Computed values

1. orthorhombic B$_4$Zr$_3$ (space group Immm, #71): DFT-r2SCAN crystal density 6.20 g/cm^3, ΔE vs. competing phases 37 meV atom⁻¹, electronic DOS g(E$_F$) 0.41 per eV per atom
2. La2ZnO4 (space group C2/m): DFT-r2SCAN computed band gap 3.57 eV
3. LuPt2Cu3 (space group R3m): DFT-r2SCAN number of electrons in occupied 5d states per Lu atom 2.3, occupied Lu 5d band centre relative to E$_F$ -3.43 eV, number of electrons in occupied 4f states per Lu atom 14, occupied Lu 4f band centre relative to E$_F$ -4.66 eV, number of electrons in occupied 5d states per Pt atom 9.1, occupied Pt 5d band centre relative to E$_F$ -3.19 eV
4. tetragonal AuCu$_2$Zn (space group P4/mmm, #123): DFT-r2SCAN ΔE$_f$ -0.12 eV per atom
5. junction between PbSnO$_3$ and KTa$_{0.75}$Sb$_{0.25}$O$_3$ (substrate: NdScO$_3$(001)): a dielectric-dependent hybrid + spin-orbit coupling (remark: this method failed a lab check: barrier for electrons) conduction band step from PbSnO$_3$ to KTa$_{0.75}$Sb$_{0.25}$O$_3$ 0.197 eV
6. monoclinic Se$_4$Sn$_5$ (space group P2$_1$/c, #14): r2SCAN+rVV10 number of electrons in occupied 5s states per Sn atom 1.7, occupied Sn 5s band center relative to the valence band maximum -6.59 eV, number of electrons in occupied 5p states per Sn atom 2.1, number of electrons in occupied 4p states per Se atom 4.5, occupied Se 4p band center relative to the valence band maximum -3.15 eV
7. tetragonal CuF$_2$K (space group I$\bar{4}$2d, #122): PET-MAD-S 1.6+D3(BJ) (machine-learned potential) (remark: without LO-TO splitting) highest optical phonon frequency at Γ 361 cm^-1
8. monoclinic C$_{17}$H$_{19}$NO$_2$ (space group P2$_1$, #4): DFT-HSE06 computed band gap 3.78 eV
9. BaAgGaGe2 (space group I-4m2): r2SCAN+SOC electronic density of states near the Fermi level (within about 0.2 eV) 0.261 states/eV per atom
10. orthorhombic IrTa$_4$Zn$_3$ (space group Pmmm, #47): DFT-HSE06 ΔE$_f$ -0.18 eV per atom
11. rhombohedral CaLaSbTe (space group R3m, #160): r2SCAN+rVV10 stiffness coefficient c$_{11}$ 84.4 GPa, stiffness coefficient c$_{12}$ 24.9 GPa, stiffness coefficient c$_{13}$ 31.9 GPa, stiffness coefficient c$_{33}$ 69.4 GPa, stiffness coefficient c$_{44}$ 35.3 GPa, stiffness coefficient c$_{14}$ 11.4 GPa
12. amorphous In51Sn29Zn12Ge8 oxide: r2SCAN+rVV10 (remark: a learned potential made the glass) mass per unit volume 6.491 g/cm^3, elastic modulus 112 GPa, average cation coordination number 5.55, average bond distance 2.097 Å, E$_{form}$ -1.76 eV per atom
13. hexagonal ScTe (space group P6$_3$/mmc, #194), at 300 K: DFT-r2SCAN frequency at 50% cumulative lattice thermal conductivity 52 cm^-1, frequency at 90% cumulative lattice thermal conductivity 102 cm^-1
14. monoclinic AgBi$_6$S$_9$ (space group C2/m, #12): r2SCAN+rVV10 number of electrons in occupied 4d states per Ag atom 9.8, occupied Ag 4d band centre relative to E$_F$ -4.14 eV, number of electrons in occupied 6s states per Bi atom 1.9, occupied Bi 6s band centre relative to E$_F$ -11.51 eV, number of electrons in occupied 6p states per Bi atom 2.3, number of electrons in occupied 3p states per S atom 4.7
15. tetragonal ordered Ga$_{0.5}$Al$_{0.5}$Sb (space group I$\bar{4}$2d, #122): r2SCAN+rVV10 specific heat c at room temperature 0.274 J g⁻¹ K⁻¹
16. trigonal C$_3$N$_3$S$_2$Zr$_8$ (space group P$\bar{3}$m1, #164): DFT-r2SCAN ε$_2$ at 3 eV excluding the intraband (Drude) term 10, ε$_2$ at 5 eV excluding the intraband (Drude) term 7.6